When monoclinic FeLi₃K₂O₄ (space group No. 14) is calculated with r²SCAN+U shifted to the HSE06 gap, the n(0) is 1.72, the high-frequency dielectric constant is 2.97, the real part of the complex refractive index at 589 nm is 1.75, the birefringence Δn at long wavelengths is 0.014, the birefringence value (Δn) at λ = 589 nm is 0.016 and the Abbe number (νd) is 33.
When orthorhombic ScMgCsS₃ (space group No. 63) is calculated with r²SCAN+rVV10 shifted to the HSE06 gap, the n(0) is 2.15, the high-frequency dielectric constant is 4.63, the real part of the complex refractive index at 589 nm is 2.26, the birefringence Δn at long wavelengths is 0.108, the birefringence value (Δn) at λ = 589 nm is 0.144 and the Abbe number (νd) is 14.
We ran r²SCAN shifted to the HSE06 gap on Gd3BiO7 (space group Cmcm) and found that its n(0) is 2.10, its high-frequency dielectric constant is 4.40, its real part of the complex refractive index at 589 nm is 2.17, its birefringence Δn at long wavelengths is 0.052, its birefringence value (Δn) at λ = 589 nm is 0.057 and its Abbe number (νd) is 18.
When triclinic C₁₈H₁₅BrF₃NO (space group No. 1) is calculated with r²SCAN+rVV10 shifted to the HSE06 gap, the n(0) is 1.74, the high-frequency dielectric constant is 3.01, the real part of the complex refractive index at 589 nm is 1.78, the birefringence Δn at long wavelengths is 0.276, the birefringence value (Δn) at λ = 589 nm is 0.315 and the Abbe number (νd) is 24.
We ran r²SCAN shifted to the HSE06 gap on orthorhombic FrSbTeO₆ (space group No. 74) and found that its n(0) is 1.89, its high-frequency dielectric constant is 3.58, its real part of the complex refractive index at 589 nm is 1.94, its birefringence Δn at long wavelengths is 0.014, its birefringence value (Δn) at λ = 589 nm is 0.014 and its E_onset (direct absorption, α = 1/μm) is 3.33 eV.
When monoclinic AgCsP₂O₆ (space group No. 14) is calculated with r²SCAN shifted to the HSE06 gap, the n(0) is 1.61, the high-frequency dielectric constant is 2.60, the real part of the complex refractive index at 589 nm is 1.63, the birefringence Δn at long wavelengths is 0.018, the birefringence value (Δn) at λ = 589 nm is 0.019 and the Abbe number (νd) is 68.
We ran r²SCAN shifted to the HSE06 gap on rhombohedral Nb₆LaK₂Cl₁₈ (space group No. 148) and found that its n(0) is 2.45, its high-frequency dielectric constant is 6.01, its birefringence Δn at long wavelengths is 0.086, its birefringence value (Δn) at λ = 589 nm is 2.948 and its E_onset (direct absorption, α = 1/μm) is 0.94 eV.
We ran r²SCAN+rVV10 shifted to the HSE06 gap on tetragonal PaCs₂TeI₅ (space group No. 107) and found that its n(0) is 2.13, its high-frequency dielectric constant is 4.54, its real part of the complex refractive index at 589 nm is 2.36, its birefringence Δn at long wavelengths is 0.131, its birefringence value (Δn) at λ = 589 nm is 0.229 and its E_onset (direct absorption, α = 1/μm) is 2.30 eV.
When KGaGe (space group P-6m2) is calculated with r²SCAN shifted to the HSE06 gap, the n(0) is 3.84, the high-frequency dielectric constant is 14.7, the real part of the complex refractive index at 589 nm is 2.66, the birefringence Δn at long wavelengths is 2.170, the birefringence value (Δn) at λ = 589 nm is 0.520 and the E_onset (direct absorption, α = 1/μm) is 0.97 eV.
We ran r²SCAN+U shifted to the HSE06 gap on orthorhombic CsFeCl₃·2H₂O (space group No. 54) and found that its n(0) is 1.66, its high-frequency dielectric constant is 2.76, its real part of the complex refractive index at 589 nm is 1.68, its birefringence Δn at long wavelengths is 0.064, its birefringence value (Δn) at λ = 589 nm is 0.068 and its Abbe number (νd) is 46.
When alpha-PbCsCl₃ is calculated with r²SCAN+rVV10 shifted to the HSE06 gap, the n(0) is 1.93, the high-frequency dielectric constant is 3.71, the real part of the complex refractive index at 589 nm is 2.04, the E_onset (direct absorption, α = 1/μm) is 2.68 eV, the calculated onset–gap separation (E_onset − E_gap) is 0.03 eV and the E_onset (direct absorption, α = 10/μm) is 3.56 eV.
We ran r²SCAN shifted to the HSE06 gap on hexagonal Sn₆SiO₈ (space group No. 186) and found that its n(0) is 2.25, its high-frequency dielectric constant is 5.08, its real part of the complex refractive index at 589 nm is 2.43, its birefringence Δn at long wavelengths is 0.052, its birefringence value (Δn) at λ = 589 nm is 0.097 and its E_onset (direct absorption, α = 1/μm) is 2.65 eV.
We ran r²SCAN+rVV10 shifted to the HSE06 gap on rhombohedral TcAg₂Br₆ (space group No. 148) and found that its n(0) is 2.37, its high-frequency dielectric constant is 5.64, its real part of the complex refractive index at 589 nm is 2.98, its birefringence Δn at long wavelengths is 0.128, its birefringence value (Δn) at λ = 589 nm is 0.454 and its E_onset (direct absorption, α = 1/μm) is 2.11 eV.
When monoclinic C₁₂H₁₀N₄ (space group No. 14) is calculated with r²SCAN+rVV10 shifted to the HSE06 gap, the n(0) is 1.90, the high-frequency dielectric constant is 3.59, the real part of the complex refractive index at 589 nm is 1.99, the birefringence Δn at long wavelengths is 0.608, the birefringence value (Δn) at λ = 589 nm is 0.747 and the Abbe number (νd) is 11.
When K2Cu3Zn(PO4)3F (space group P21/m) is calculated with r²SCAN shifted to the HSE06 gap, the n(0) is 1.68, the high-frequency dielectric constant is 2.82, the real part of the complex refractive index at 589 nm is 1.71, the birefringence Δn at long wavelengths is 0.097, the birefringence value (Δn) at λ = 589 nm is 0.118 and the Abbe number (νd) is 31.
When monoclinic MgNi₂P₂O₈ (space group No. 15) is calculated with r²SCAN+U shifted to the HSE06 gap, the n(0) is 1.71, the high-frequency dielectric constant is 2.92, the real part of the complex refractive index at 589 nm is 1.73, the birefringence Δn at long wavelengths is 0.011, the birefringence value (Δn) at λ = 589 nm is 0.012 and the Abbe number (νd) is 54.
When monoclinic PtN₂H₈O₂Cl₂ (space group No. 11) is calculated with r²SCAN+rVV10 shifted to the HSE06 gap, the n(0) is 1.84, the high-frequency dielectric constant is 3.37, the real part of the complex refractive index at 589 nm is 1.88, the birefringence Δn at long wavelengths is 0.166, the birefringence value (Δn) at λ = 589 nm is 0.188 and the Abbe number (νd) is 29.
We ran r²SCAN shifted to the HSE06 gap + SOC on monoclinic MgCa₅Te₆ (space group No. 12) and found that its n(0) is 2.49, its high-frequency dielectric constant is 6.21, its real part of the complex refractive index at 589 nm is 2.70, its birefringence Δn at long wavelengths is 0.001, its birefringence value (Δn) at λ = 589 nm is 0.003 and its E_onset (direct absorption, α = 1/μm) is 2.82 eV.
We ran r²SCAN shifted to the HSE06 gap + SOC on hexagonal BiBa₂Na₂Sb (space group No. 187) and found that its n(0) is 3.12, its high-frequency dielectric constant is 9.71, its real part of the complex refractive index at 589 nm is 3.54, its birefringence Δn at long wavelengths is 0.058, its birefringence value (Δn) at λ = 589 nm is 0.131 and its E_onset (direct absorption, α = 1/μm) is 1.00 eV.
When Fr2(OH)Cl (space group P21/m) is calculated with r²SCAN+rVV10 shifted to the HSE06 gap, the n(0) is 1.67, the high-frequency dielectric constant is 2.77, the real part of the complex refractive index at 589 nm is 1.69, the birefringence Δn at long wavelengths is 0.009, the birefringence value (Δn) at λ = 589 nm is 0.012 and the Abbe number (νd) is 47.
We ran r²SCAN+U shifted to the HSE06 gap on trigonal RhCoAcO₆ (space group No. 149) and found that its n(0) is 3.23, its high-frequency dielectric constant is 10.4, its real part of the complex refractive index at 589 nm is 1.25, its birefringence Δn at long wavelengths is 0.338, its birefringence value (Δn) at λ = 589 nm is 0.525 and its E_onset (direct absorption, α = 1/μm) is 1.10 eV.
We ran r²SCAN+rVV10 shifted to the HSE06 gap on triclinic C₁₄H₆Dy₂K₂O₁₈ (space group No. 2) and found that its n(0) is 1.70, its high-frequency dielectric constant is 2.90, its real part of the complex refractive index at 589 nm is 1.73, its birefringence Δn at long wavelengths is 0.196, its birefringence value (Δn) at λ = 589 nm is 0.215 and its Abbe number (νd) is 32.
We ran r²SCAN+rVV10 shifted to the HSE06 gap on monoclinic PaLiK₂S₄ (space group No. 10) and found that its n(0) is 2.18, its high-frequency dielectric constant is 4.75, its real part of the complex refractive index at 589 nm is 2.30, its birefringence Δn at long wavelengths is 0.222, its birefringence value (Δn) at λ = 589 nm is 0.275 and its Abbe number (νd) is 11.
We ran r²SCAN shifted to the HSE06 gap on triclinic Pa₂Pd₂PbS₆ (space group No. 2) and found that its n(0) is 3.25, its high-frequency dielectric constant is 10.5, its real part of the complex refractive index at 589 nm is 3.70, its birefringence Δn at long wavelengths is 0.224, its birefringence value (Δn) at λ = 589 nm is 0.524 and its E_onset (direct absorption, α = 1/μm) is 1.66 eV.
We ran r²SCAN+U shifted to the HSE06 gap on hexagonal Ca₃Mn(SO₄)₂(OH)₆·3H₂O (space group No. 194) and found that its n(0) is 1.65, its high-frequency dielectric constant is 2.71, its real part of the complex refractive index at 589 nm is 1.67, its birefringence Δn at long wavelengths is 0.029, its birefringence value (Δn) at λ = 589 nm is 0.031 and its Abbe number (νd) is 42. Experimentally, Ca3Mn(SO4)2(OH)6(H2O)3 (despujolsite, P-62c) has a refractive index of 1.656 (single crystal, at 589 nm, in the basal plane).
We ran r²SCAN+rVV10 shifted to the HSE06 gap on triclinic C₁₃H₁₀CrO₅ (space group No. 2) and found that its n(0) is 1.90, its high-frequency dielectric constant is 3.59, its real part of the complex refractive index at 589 nm is 1.98, its birefringence Δn at long wavelengths is 0.123, its birefringence value (Δn) at λ = 589 nm is 0.182 and its Abbe number (νd) is 13.
When triclinic FeLiHP₂O₇ (space group No. 2) is calculated with r²SCAN+U shifted to the HSE06 gap, the n(0) is 1.65, the high-frequency dielectric constant is 2.72, the real part of the complex refractive index at 589 nm is 1.67, the birefringence Δn at long wavelengths is 0.056, the birefringence value (Δn) at λ = 589 nm is 0.057 and the Abbe number (νd) is 66.
When monoclinic IrAsS₄ (space group No. 12) is calculated with r²SCAN+rVV10 shifted to the HSE06 gap, the n(0) is 3.42, the high-frequency dielectric constant is 11.7, the real part of the complex refractive index at 589 nm is 4.28, the birefringence Δn at long wavelengths is 0.741, the birefringence value (Δn) at λ = 589 nm is 1.521 and the E_onset (direct absorption, α = 1/μm) is 1.60 eV.
We ran r²SCAN shifted to the HSE06 gap + SOC on monoclinic SnZnBi₂O₆ (space group No. 14) and found that its n(0) is 2.42, its high-frequency dielectric constant is 5.86, its real part of the complex refractive index at 589 nm is 2.55, its birefringence Δn at long wavelengths is 0.052, its birefringence value (Δn) at λ = 589 nm is 0.060 and its Abbe number (νd) is 15.